Calculated properties

With r2SCAN+rVV10 with HSE06 band edges, we obtain for P4mm PbTiO3(100) on P63/mmc WSe2(0001) a band offset VBM(PbTiO3) − VBM(WSe2) of -0.858 eV and a band offset CBM(PbTiO3) − CBM(WSe2) of 0.584 eV. Experimentally, Ru2Si3 (Pbcn) has a band gap of 1.1 eV (300 K). With vdW-DF-cx, we obtain for orthorhombic Ru2Si3 a calculated smallest valence-to-conduction band separation at the same k-point of 0.54 eV. Calculations on LaAuOS in P2_1 with HSE06 yield a calculated smallest valence-to-conduction band separation at the same k-point of 3.44 eV, a calculated SOC-corrected band gap of 3.13 eV and a calculated minimum vertical band gap in the presence of SOC of 3.28 eV. With r2SCAN+rVV10, we obtain for Ni(001) on a rock salt-type VN(001) substrate an interfacial distance of 1.98 Å. With r2SCAN+rVV10 with HSE06 band edges, we obtain for a Cd-on-Hg antisite (CdHg) in HgCd2Se3 in Cc (in the growth that favours it most) a formation energy ΔEf with the Fermi level at the center of the bandgap of -0.06 eV. Calculations on RhPt2Au in R-3m with r2SCAN yield a ηQ(Rh) of 0.00. With r2SCAN+rVV10, we obtain for Li2PbZn3O6(10-10) in P31m a surface semilocal IP of 6.25 eV and a surface electron affinity (semilocal DFT) of 5.31 eV. Calculations on MgBeSi2P4(101) in I-4 (outermost layer a half layer of Mg, subsurface P and Si, from the bulk band edges) with r2SCAN yield a surface electron affinity (EA) of 3.89 eV. With LDA, we obtain for MgHg2Zn2Se5 in C2221 a direction-averaged hole mass mh (harmonic mean) of 0.115 m₀. Calculations on ordered Cd0.6Zn0.4S0.8Se0.2 in R3m (-1.5% uniaxial strain along [11-20]) with HSE06 yield an average volume per atom of 23.7 Å3/atom. Calculations on RbDyMgTe3 in Cmcm with r2SCAN+rVV10 yield an energy separation between the two highest valence bands of 0.01 eV. With r2SCAN, we obtain for AuGeTeO6 in C2/c an E above hull of 72 meV atom⁻¹, an E_coh per atom of 3.93 eV/atom, a density of 7.41 g/cm³ and an E_form (SOC) of -0.967 eV/atom. Calculations on GeO in Pmn2_1 with r2SCAN+rVV10 and r2SCAN yield a Raman shift Δν̃ of the most intense peak of 109 cm⁻¹, an area percentage of the strongest Raman peak of 49, a differential Raman cross section per unit volume of the strongest line of 2600 ×10⁻⁹ per cm per sr, a total Raman scattering efficiency of 5400 ×10⁻⁹ per cm per sr and a mean ε∞ of 6.20. With r2SCAN, we obtain for V6PtSi in Pm-3 a DOS at the Fermi level of 1.41 per eV per atom. Calculations on B2PSb(11-20) in R3m (8.6 Å film) with rSCAN yield a surface electron affinity (EA) of 4.77 eV. With r2SCAN, we obtain for HfAgB in Cmcm an ε″ (interband, 3 eV) of 14 and an ε″ (interband, 5 eV) of 6.9. Calculations on C20H16Br2 in P-1 (at 1.5 GPa) with LDA yield an electron band mass of 1.57 m₀. With rVV10, we obtain for an isolated sheet of NiO2 in P6_3mc (4 layers) a cleavage energy of 0.47 J m-2. With optB88-vdW, we obtain for Mg4ZnGa in P4/mmm (+3% uniaxial strain along [100]) a N(E) within ~0.2 eV of EF of 0.365 states/eV per atom. With r2SCAN+U, we obtain for brannerite-type MnV2O6 (at 300 K) a median mean free path of heat-carrying phonons of 4.3 nm, a median phonon group velocity (heat-carrying modes) of 3.1 km/s and a median lifetime of heat-carrying phonons of 1.6 ps. With DD-RSH-CAM, we obtain for interstitial H in Rb2PdF6 in Fm-3m a (+1/0) defect level above the top of the valence band of 4.89 eV, a (+1/0) defect level below the bottom of the conduction band of 4.29 eV, a (0/-1) defect level above the top of the valence band of 6.27 eV and a (0/-1) defect level below the bottom of the conduction band of 2.91 eV. Calculations on TiVB2 in C2/m (2 + 2 superlattice) with r2SCAN yield an avg. distance from V to its 7 NNs of 2.306 Å and an avg. distance from Ti to its 7 NNs of 2.330 Å. With r2SCAN, we obtain for Ag2TeO3 in P2_1/c a stiffness matrix element C44 of 11.5 GPa, a stiffness matrix element C55 of 7.6 GPa, a stiffness matrix element C66 of 12.8 GPa, a stiffness matrix element C15 of -5.7 GPa, a stiffness matrix element C25 of -4.6 GPa and a stiffness matrix element C35 of -0.9 GPa. With HSE06 on a learned potential's paths, we obtain for F vacancy hopping in Ba2WO3F4 in Cc (ion charge: -1, path: the easiest) an activation energy for migration of 0.38 eV. Calculations on ZnFeO(PO4) in Cc with r2SCAN+U yield a principal component of the electric field gradient at the phosphorus site of 1.69 ×10²¹ V/m² and a ηQ(P) of 0.41. Calculations on MgZrN2 in R-3m with r2SCAN yield a mean vibrational wavenumber of the Mg sublattice of 280 cm⁻¹, a mean vibrational wavenumber of the Zr sublattice of 215 cm⁻¹ and a mean vibrational wavenumber of the N sublattice of 486 cm⁻¹. Calculations on NaGaUO5 in C2/c with r2SCAN yield a U 5f orbital occupancy per atom of 2.4, a VBM-referenced center of mass of the occupied U 5f partial DOS of -1.84 eV, an O 2p orbital occupancy per atom of 4.7 and a VBM-referenced center of mass of the occupied O 2p partial DOS of -1.95 eV. Calculations on CaGeN in P4/nmm (+2% uniaxial strain along [001]) with MACE-MPA-0 (machine-learned potential) yield a frequency of the lowest Γ-point optical mode (negative values denote imaginary frequencies) of 110.3 cm⁻¹. Calculations on Si–Al–O glass (22.7 at.% Si, 12.8 at.% Al and 64.5 at.% O) with r2SCAN+rVV10 (remark: a learned potential made the glass) yield an isochoric specific heat capacity from harmonic phonons at 100 K of 0.263 J/(g K), an isochoric specific heat capacity from harmonic phonons at 150 K of 0.420 J/(g K), an isochoric specific heat capacity from harmonic phonons at 200 K of 0.553 J/(g K), an isochoric specific heat capacity from harmonic phonons at 250 K of 0.663 J/(g K), an isochoric specific heat capacity from harmonic phonons at 300 K of 0.755 J/(g K) and an isochoric specific heat capacity from harmonic phonons at 400 K of 0.893 J/(g K). Calculations on Y3CuGeSe7 in P6_3 with r2SCAN yield a hole Fröhlich mass of 0.89 m₀ and an electron Fröhlich mass of 0.48 m₀. With r2SCAN, we obtain for Sr2PdAg3Ga4 in P-4m2 an optical absorption per unit volume of a small spherical particle in water between 400 and 700 nm of 32 μm²/μm³ and an optical absorption per unit volume of a small spherical particle in water between 700 and 1350 nm of 3.4 μm²/μm³. Calculations on Pt6AgAuB2 in P6/mmm with r2SCAN yield an unscreened Drude plasma energy of 5.87 eV, a minimum unscreened plasma energy over polarizations of 5.47 eV, a lowest-energy plasmon of 16.91 eV, a −ε′/ε″ (633 nm) of 0.69, a solar absorptance of an opaque sample of 34 % and a daylight transmittance of a 10 nm film of 31 %.